First-principles data

Ho2DyRb3O6 (space group C2/m, #12) | DFT (r2SCAN) | nearest-neighbour bond length d(Ho–O): 2.30 angstrom | nearest-neighbour bond length d(Dy–O): 2.31 angstrom | nearest-neighbour bond length d(Rb–O): 2.90 angstrom
ZrHfBa2N4 (space group P4mm, #99), at 600 K | DFT (r2SCAN) | lattice thermal conductivity κL: 2.7 W m-1 K-1 | lattice thermal conductivity without isotope scattering: 2.7 W m-1 K-1 | lattice thermal conductivity at a crystallite size of 100 nm: 2.3 W m-1 K-1 | thermal diffusivity of the lattice: 1.3 mm²/s | ρc_v: 2.16 MJ/(m³ K) | heat-capacity-weighted anharmonic linewidth (% of frequency): 4.2
MoPt6Zn (space group P4/mmm) | DFT (r2SCAN) | min. optical phonon freq. at Γ (imag. as negative): 88.26 cm-1
Mg4Te3Se (space group Pmm2, #25) | r2SCAN+rVV10 | bulk elastic modulus: 41 GPa
B4PAsSb2 (space group Amm2, #38) | PET-MAD-S 1.6+D3(BJ) (machine-learned potential) | heat of formation: 0.09 eV atom⁻¹
MgZn5S6 (space group P3m1) | DFT (r2SCAN) | min. optical phonon freq. at Γ (imag. as negative): 39.39 cm-1 | direction-averaged optical dielectric constant: 5.112 | isotropically averaged refractive index n(λ → ∞): 2.261 | optical anisotropy Δn (ne − no): -0.014
AgIn(SeO4)2 (space group C2/m), electrons | r2SCAN with spin–orbit coupling | Seebeck coefficient α for a doping density of 1e+18/cm³ at 300 K: -381 μV/K | Seebeck coefficient α for a doping density of 1e+19/cm³ at 300 K: -192 μV/K | Seebeck coefficient α for a doping density of 1e+20/cm³ at 300 K: -58 μV/K
Si6Sn5 (space group C2/c, #15) | DFT (PBEsol) | theoretical density: 5.394 g/cc | mean nearest-neighbour distance: 2.585 angstrom | lattice constant a: 9.034 angstrom | cell parameter along the b axis: 8.689 angstrom | c-axis lattice parameter: 12.08 angstrom | β angle of the conventional unit cell: 98.36 deg
CeB2C2(0 0 1) slab (space group P4/mbm, #127), slab: large | RPBE | H adsorption energy (RPBE): -0.84 eV
Au5Hf (space group C2/m, #12) | DFT (r2SCAN) | shear modulus μ: 31.1 GPa | elastic modulus (E): 87.3 GPa | Poisson's ratio ν: 0.40 | theoretical density: 17.8 g/cc | bulk modulus: 145 GPa | universal anisotropy factor AU: 2.2
niobium oxytrifluoride (NbOF3) (space group Cmcm, #63), vacant oxygen site, in the growth that favours it most | r2SCAN+rVV10 with HSE06 band edges | energy of formation for net charge +1 with the electron chemical potential at the VBM: -3.28 eV
GaCe3 (space group Pm-3m, #221) | DFT (r2SCAN) | Ce 5d partial density of states at the Fermi level per eV per Ce atom: 0.57 | Ce 4f partial density of states at the Fermi level per eV per Ce atom: 1.41 | Ga 4s partial density of states at the Fermi level per eV per Ga atom: 0.010 | Ga 4p partial density of states at the Fermi level per eV per Ga atom: 0.24
PtCoRuW (space group Pmmm, #47), on the lattice of WRuCoNi | PET-OMat-S (machine-learned potential) | min. optical phonon freq. at Γ (imag. as negative): 104.3 cm-1
KNbBr6 (space group F-43m) | r2SCAN+rVV10 | formation energy relative to the convex hull: 28 meV per atom | cohesive energy per atom: 3.31 eV atom⁻¹ | theoretical density: 3.68 g/cc
ZnPb3S3Te (space group Pm, #6) | rMS-RPBEl | conduction-band effective mass: 0.67 m_e
C16H24Br2O8 (space group P-1) | r2SCAN+rVV10 shifted to the HSE06 gap | long-wavelength limit of the optical refractive index n∞: 1.68 | optical permittivity ε_opt: 2.81 | refractive index n (λ = 589 nm): 1.71 | Δn (long-wavelength limit): 0.177 | birefringence at 589 nm: 0.209 | Abbe number Vd: 28
VSrTeO6 (space group P312, #149) | r2SCAN and HSE06 (remark: signs depend on the cell's orientation) | piezoelectric charge constant (d14): 4.2 pC/N | piezoelectric charge constant (d22): 2.4 pC/N
K2NaZn2H5C4O14 (space group P2_1/c, #14) | r2SCAN+rVV10 | number of 3p electrons per potassium atom in filled states: 6.0 | mean energy of the filled potassium 3p states measured from the valence band edge: -11.37 eV | number of 3d electrons per zinc atom in filled states: 10 | mean energy of the filled zinc 3d states measured from the valence band edge: -4.21 eV | number of 1s electrons per hydrogen atom in filled states: 0.4 | mean energy of the filled hydrogen 1s states measured from the valence band edge: -7.50 eV
ZnNiSnO9P2 (space group Pnma, #62), 119Sn nuclear gamma resonance (NGR) spectrum | DFT (r2SCAN) | Sn Mössbauer isomer shift with respect to CaSnO3 or SnO2: -0.04 mm/s | quadrupole splitting ΔEQ of Sn: -0.95 mm/s | Vzz(Sn): 11.3 ×10²¹ V/m² | asymmetry parameter of the electric field gradient at Sn: 0.32
RuNiCa2O6 (space group C2/m, #12) | r2SCAN+U | heat of formation: -2.06 eV atom⁻¹
SrMg2P2 (space group P-3m1) | hybrid DFT (HSE06) | theoretical bandgap: 2.11 eV
platinum(II) sulfate (PtSO4) (space group Ibam, #72) | r2SCAN+rVV10 | nearest-neighbour bond length d(S–O): 1.49 angstrom | nearest-neighbour bond length d(Pt–O): 2.03 angstrom
Pm-3m ZrRu (100)/P-4m2 InGaAs2 (100) [zincblende (110)] interface, fit 4 | r2SCAN+rVV10 (remark: this method failed a lab check: work of separation) | work of separation: 2.88 J m-2
C15 Os2La, 189Os nuclear gamma resonance (NGR) spectrum | DFT (r2SCAN) | Os IS (vs. 189Ir source): -1.42 mm/s
KNb0.25Sb0.75O3/NaTaO3 on NaTaO3(001) | a dielectric-dependent hybrid with spin–orbit coupling (remark: this method failed a lab check: barrier for electrons) | Ec(NaTaO3) - Ec(KNb0.25Sb0.75O3): 0.969 eV
L12 Ir3Ta(1 0 0) slab (space group Pm-3m, #221), a half-occupied layer of Ir termination above TaIr | DFT (r2SCAN) | work function: 4.56 eV
Cmc2_1 Rb2S3 (010)/Ibam Na3AgO2 (001) stack | r2SCAN+rVV10 with HSE06 band edges | Ev(Rb2S3) - Ev(Na3AgO2): -1.09 eV | Ec(Rb2S3) - Ec(Na3AgO2): -0.986 eV
cobalt-iron-zirconium-boron glass (81 at.% Co, 7 at.% Fe, 7 at.% Zr and 5 at.% B) | DFT (r2SCAN) (remark: a learned potential made the glass) | density (d): 8.464 g/cc | ΔE_form: 0.035 eV atom⁻¹
Ga2PtCa2 (space group C2/m, #12) | DFT (r2SCAN) | density of electronic states at εF: 0.52 per eV per atom
Cu2B2Se3S (space group C2, #5), hole carriers | HSE06 with spin–orbit coupling | (S²σ/τ)_max at T = 300 K subject to abs(S) ≥ 100 μV/K: 4.3 ×10¹⁰ W/(m K² s) | (S²σ/τ)_max at T = 600 K subject to abs(S) ≥ 100 μV/K: 23 ×10¹⁰ W/(m K² s)
Mg3WN4 (space group I-43m) | DFT (r2SCAN) | V/N: 10.1 Å³ per atom
In5Ga4Bi2 (space group C2/m) | DFT (r2SCAN) | mean energy of the filled gallium 4p states measured from the Fermi level: -3.54 eV | number of 6s electrons per bismuth atom in filled states: 1.8 | mean energy of the filled bismuth 6s states measured from the Fermi level: -10.63 eV | number of 6p electrons per bismuth atom in filled states: 3.1 | mean energy of the filled bismuth 6p states measured from the Fermi level: -2.64 eV